Computed values

## Hf2Ta4V7 (space group R-3m, no. 166)
DFT (r2SCAN) results
remark: the magnetic order is undecided
net moment per formula unit: 0.38 μB

## Hf3Te (space group I-4, no. 82)
DFT (r2SCAN) results
net moment per formula unit: 0.00 μB

## CdBi (space group C2/m)
r2SCAN+D4 results
net moment per formula unit: 0.00 μB

## LiCrO2 (space group Pnma, no. 62)
r2SCAN+rVV10 results
net moment per formula unit: 0.00 μB

## TeO2 (space group P21, no. 4)
DFT (r2SCAN) results
net moment per formula unit: 0.00 μB

## NaZnAl3As4 (space group P-43m, no. 215)
DFT (r2SCAN) results
net moment per formula unit: 0.00 μB

## PdSn (space group P63/mmc, no. 194)
DFT (r2SCAN) results
net moment per formula unit: 0.00 μB

## La2MnZnAs2S2 (space group P-4m2, no. 115)
TM results
net moment per formula unit: 0.00 μB